- C1 V1 Zr2 (P63/mmc, no. 194): DFT-r2SCAN cell volume 133.6 Å³, number of formula units Z 2
- F6 In1 Li1 Mn1 (P321, no. 150): PBE+U cell volume 353.2 Å³, number of atoms in the cell 27
- Pb2SeTe (Pmn21): SevenNet-l3i5 (machine-learned potential) cell volume 263.6 Å³, number of formula units Z 2, volume per atom 32.95 Å³
- Si4 Ta1 Ti1 (Amm2, no. 38): PET-OMat-S (machine-learned potential) cell volume (12 atoms) 176.2 Å³, volume per atom 14.69 Å³
- FeIrCuZn (I-4m2): DFT-r2SCAN cell volume (Z = 2) 103.8 Å³
- Ga1 Hf2 P1 (Cmcm, no. 63): DFT-HSE06 cell volume 292.5 Å³, number of atoms in the cell 16
- Fe3 La3 V4 (P4/nmm, no. 129): DFT-r2SCAN cell volume 429.8 Å³, number of formula units Z 2, volume per atom 21.49 Å³
- Ba2 H2 Se1 (Fmmm, no. 69): DFT-PBEsol cell volume (Z = 4) 463.3 Å³, volume per atom 23.16 Å³
- Ag1 Br6 Cs2 Y1 (P4/mmm, no. 123): DFT-PBEsol cell volume (10 atoms) 353.4 Å³
- In4 N1 P1 Sb2 (R3m, no. 160): DFT-r2SCAN cell volume (hexagonal axes, Z = 3) 659.3 Å³
- Mn5 Ru1 (Amm2, no. 38): DFT-r2SCAN cell volume 132.1 Å³, number of atoms in the cell 12
- In1 Se3 Y4 (I4/mmm, no. 139): DFT (LDA) cell volume (16 atoms) 379.4 Å³